Calculated properties

GaRhMo<sub>3</sub>V<sub>3</sub> (R-3), (2,2) superlattice; r2SCAN; energy of formation: -0.20 eV/atom
orthorhombic cesium zinc tin selenide Cs₂ZnSn₃Se₈ (P2₁2₁2₁); B3LYP (remark: it relaxed far from the starting structure); energy of formation: -0.79 eV/atom
CoCr<sub>4</sub>V<sub>5</sub> (P4/mmm); r2SCAN; energy of formation: -0.02 eV/atom
Zn<sub>2</sub>Ag<sub>4</sub>MgBa (R-3m); r2SCAN; energy of formation: -0.12 eV/atom